{"formula": "LuPO4", "sg": "I41/a", "xc": "r²SCAN", "occupation n_5d per Lu atom": 1.1, "occupied Lu 5d band center relative to the valence band maximum [eV]": -3.79, "occupation n_4f per Lu atom": 14, "occupied Lu 4f band center relative to the valence band maximum [eV]": -2.03, "occupation n_3p per P atom": 1.0, "occupied P 3p band center relative to the valence band maximum [eV]": -5.40}
{"formula": "sulvanite-type copper tantalum telluride", "case": "free carriers (electrons)", "xc": "r2SCAN+SOC", "remark": "The undoped crystal's own electrons and holes change the coefficient by 10 μV/K or more up to 10¹⁸ per cm³ at 900 K, and the second set's often at heavier doping and lower temperature too. Those values hang on the gap, and on giving electrons and holes the same relaxation time. r2SCAN usually makes a gap too narrow. HSE06 gives these bands a gap of 1.58 eV", "peak τ-scaled power factor σS²/τ at 300 K [×10¹⁰ W/(m K² s)]": 14, "peak τ-scaled power factor σS²/τ at 600 K [×10¹⁰ W/(m K² s)]": 28, "peak τ-scaled power factor σS²/τ at 900 K [×10¹⁰ W/(m K² s)]": 37}
{"formula": "C14 SrMg2", "sg": "P63/mmc, #194", "xc": "r²SCAN", "phonon cutoff energy [meV]": 30}
{"formula": "Rb4CaBr6", "sg": "R-3c", "xc": "r2SCAN+rVV10", "high-frequency edge of the phonon DOS [cm^-1]": 224, "highest zone-center longitudinal optical phonon frequency [cm^-1]": 224, "centroid of the phonon DOS [cm^-1]": 88, "first-moment Debye temperature [K]": 168, "largest gap in the phonon spectrum [cm^-1]": 65, "zero-point energy [meV per atom]": 16.3}
{"formula": "CsKPbF6", "sg": "P3m1, #156", "case": "-2% biaxial strain in the (0001) plane", "xc": "r²SCAN", "strain component in the direction normal to (0001) [%]": 2.151}
{"formula": "La2Pt3Zn4In", "sg": "P-4m2, #115", "xc": "r²SCAN", "density of states at the Fermi level with spin-orbit coupling [per eV per atom]": 0.54}
{"formula": "Sr6Co3ScO12", "sg": "P1, #1", "xc": "r2SCAN+U", "scandium electric field gradient (Vzz) [×10²¹ V/m²]": -6.59, "electric field gradient asymmetry η at the scandium nucleus": 0.03, "magnitude of CQ(Sc) [MHz]": 35.1, "highest Sc NQR frequency [MHz]": 7.51}
{"formula": "α-quartz silica", "case": "magnesium–vacancy defect pair (Mg_{Si}–V_{O})", "xc": "HSE", "remark": "the host may rearrange around Mg_Si–v_O(+2); a lower state of Mg_Si–v_O(+2) may be missing; Mg_Si–v_O(+2) may not be converged", "magnetic moment (q = +2) [μB]": 0}
{"formula": "Ru4RhPt", "sg": "C2/m, #12", "xc": "r²SCAN", "density of states at the Fermi level with spin-orbit coupling [per eV per atom]": 0.94, "cohesive energy including spin-orbit coupling [eV atom⁻¹]": 5.77}
{"formula": "Sr4As2O (001) (I4/mmm) with an InPO4 (011) (Cmcm) overlayer", "xc": "r2SCAN+rVV10 with HSE06 band edges", "valence band lineup (film measured from the substrate) [eV]": -3.35, "conduction band lineup (film measured from the substrate) [eV]": -0.568}
{"formula": "RbRuHCl6", "sg": "P-1", "xc": "r2SCAN+rVV10", "dNN(H–Cl) [Å]": 1.56, "dNN(Ru–Cl) [Å]": 2.30, "dNN(Rb–Cl) [Å]": 3.42}
{"formula": "BaCdSe2O6", "sg": "R-3, #148", "xc": "GGA-PBEsol", "directionally averaged hole effective mass (harmonic mean) [m₀]": 2.672, "G_Hill [GPa]": 21.55, "E_VRH [GPa]": 57.58, "elastic stiffness coefficient c11 [GPa]": 112.0, "elastic stiffness coefficient c12 [GPa]": 57.27}
{"formula": "SrCa2ZnF8", "sg": "P2/m, #10", "xc": "r²SCAN", "strontium electric field gradient (Vzz) [×10²¹ V/m²]": 2.05, "electric field gradient asymmetry η at the strontium nucleus": 0.74, "magnitude of CQ(Sr) [MHz]": 15.1, "highest Sr NQR frequency [MHz]": 2.41, "calcium electric field gradient (Vzz) [×10²¹ V/m²]": 1.19, "electric field gradient asymmetry η at the calcium nucleus": 0.38}
{"formula": "K2MoF5", "sg": "P4/mmm, #123", "xc": "r²SCAN", "remark": "not the ground state; doubtful: two programs disagree under PBEsol", "average volume per atom [Å^3/atom]": 18.8}
{"formula": "PtAs2 (110) (Pa-3) with a Rb2O (110) (Fm-3m) overlayer", "xc": "r2SCAN+rVV10 with HSE06 band edges", "valence band lineup (film measured from the substrate) [eV]": -0.81, "conduction band lineup (film measured from the substrate) [eV]": 1.22}
{"formula": "Na2MgSi5O12", "sg": "P2/c, #13", "case": "hole self-trapping", "xc": "r²SCAN", "trapping energy [eV]": 1.27, "trap level above the valence band edge [eV]": 3.09, "strain energy of the distorted lattice [eV]": 1.82}
{"formula": "SiO2 (001) (P43212)/LuN (100) (Fm-3m) interface", "xc": "r2SCAN+rVV10", "shortest nearest-neighbor distance across the interface [Å]": 1.69, "potential step due to the interface dipole [eV]": 1.31}
{"formula": "La2O2Te", "sg": "I4/mmm", "case": "electrons", "xc": "r2SCAN+SOC", "peak τ-scaled power factor σS²/τ at 300 K [×10¹⁰ W/(m K² s)]": 23, "peak τ-scaled power factor σS²/τ at 600 K [×10¹⁰ W/(m K² s)]": 44, "peak τ-scaled power factor σS²/τ at 900 K [×10¹⁰ W/(m K² s)]": 54}
{"formula": "Hg0.1875Cd0.8125S0.5625Te0.4375/GaSb on GaSb(110)", "xc": "HSE06+SOC", "valence band lineup (first layer measured from the second layer) [eV]": -1.029, "calculated Eg(first layer) [eV]": 1.021, "calculated Eg(second layer) [eV]": 0.593}
{"formula": "BaSr(CO3)2", "sg": "C2/c, #15", "case": "hole transport", "xc": "HSE06+SOC", "peak τ-scaled power factor σS²/τ at 300 K [×10¹⁰ W/(m K² s)]": 11, "peak τ-scaled power factor σS²/τ at 600 K [×10¹⁰ W/(m K² s)]": 17, "peak τ-scaled power factor σS²/τ at 900 K [×10¹⁰ W/(m K² s)]": 18}
{"formula": "CoPtAuAgSn4", "sg": "Cm", "case": "on the lattice of CoNiAuAgSn4", "xc": "HSE", "electronic density of states near the Fermi level (within about 0.2 eV) [states/eV per atom]": 0.347}
{"formula": "Hf6CrBi2", "sg": "P-62m", "xc": "r²SCAN", "enthalpy of formation [eV atom⁻¹]": -0.14}
{"formula": "Al2SiTe", "sg": "I-42d, #122", "case": "silicon antisite on the aluminum site (Si_{Al}), in the growth that favours it most", "xc": "r2SCAN+rVV10 with HSE06 band edges", "midgap formation energy [eV]": 1.06}
{"formula": "CaCoGa", "sg": "P4/nmm", "xc": "r²SCAN", "electric field gradient asymmetry η at the gallium nucleus": 0.00, "magnitude of CQ(Ga) [MHz]": 11.3, "highest Ga NQR frequency [MHz]": 5.66}